Computed values

Q: What does DFT (r2SCAN) give for HoPt2Si (Pnma) (remark: metallic, and in good metals electrons carry most of the heat)?
A: The electronic contribution to the thermal conductivity at room temperature (Wiedemann–Franz law) is 12 W/m·K, the Pugh's ratio B/G is 2.74, the longitudinal sound velocity is 4.15 km/s, the transverse wave speed c$_{T}$ is 2.06 km/s, the mean acoustic wave velocity is 2.31 km/s, the Debye temp. is 266 K and the minimum lattice thermal conductivity κ$_{min}$ is 0.69 W/m·K.

Q: What does MACE-MPA-0 (machine-learned potential) give for hafnium tin sulfide (Hf$_{3}$SnS$_{8}$) (P2)?
A: The K$_{0}$ is 69 GPa.

Task: estimate the DFT (r2SCAN) result for Ruddlesden-Popper Ba$_{2}$SnO$_{4}$.
Answer: fixed-lattice el-ph contribution to dE_g/dT at room temperature -0.82 meV/K, constant-volume zero-point band-gap renormalisation -424 meV and fixed-lattice el-ph ΔE$_{g}$(300 K) including ZPR -557 meV

Task: estimate the r²SCAN with spin–orbit coupling result for NiTeSe$_{4}$ (C2/m).
Answer: magnetic anisotropy constant K 0.35 MJ/m³ and MAE 0.30 meV per magnetic atom